Ru3Te8 (R-3) was studied in r²SCAN, where its unit cell volume (hexagonal axes, Z = 3) equals 824.3 Å³.
Co4Ni4AsP3 (I4mm) was studied in PET-OMAD-S (machine-learned potential), where its unit cell volume (24 atoms) equals 267.9 Å³.
Within PBEsol, UPSe (P4/nmm) is found to have a unit cell volume (6 atoms) of 118.0 Å³.
CdSnH3F3 (Pmmm) was studied in PBEsol, where its unit cell volume (8 atoms) equals 133.7 Å³.
hafnium mononitride (P63/mmc) was studied in PET-OMat-S (machine-learned potential), where its unit cell volume (4 atoms) equals 46.86 Å³.
Rb2SrCdP2 (P-4m2) was studied in PET-OMAD-S (machine-learned potential), where its unit cell volume equals 182.6 Å³ and its number of atoms in the cell equals 6.
Within PBEsol, Al2SiS (I-42d) is found to have a unit cell volume (Z = 4) of 345.0 Å³ and a volume per atom of 21.56 Å³.
Within PET-MAD-S 1.6 (machine-learned potential), PbSi5C6 (P3m1) is found to have a unit cell volume of 139.2 Å³ and a number of atoms in the cell of 12.
Within r²SCAN, Sc2B3N5 (Imm2) is found to have a unit cell volume of 164.9 Å³ and a number of formula units Z of 2.
Within PW91, rock-salt LaTe (Fm-3m) is found to have a unit cell volume of 272.0 Å³ and a number of formula units Z of 4.
Within GFN1-xTB (tight binding), Al2Ga2As3Sb (Pmm2) is found to have a unit cell volume of 191.1 Å³ and a number of formula units Z of 1.
CoPtAl2 (P21) was studied in PET-OMat-S (machine-learned potential), where its unit cell volume (8 atoms) equals 108.5 Å³.
Within PET-OMAD-S (machine-learned potential), LaAgSb2 (P4/nmm) is found to have a unit cell volume (8 atoms) of 203.8 Å³.
silicon-I was studied in PBEsol, where its unit cell volume equals 160.4 Å³ and its number of atoms in the cell equals 8.
Within r²SCAN, Ba15CdO4F24 (Cm) is found to have a unit cell volume of 1852 Å³, a number of formula units Z of 2 and a volume per atom of 21.05 Å³.
Within PBEsol, Hf4C3Se (Cmmm) is found to have a unit cell volume (16 atoms) of 222.1 Å³.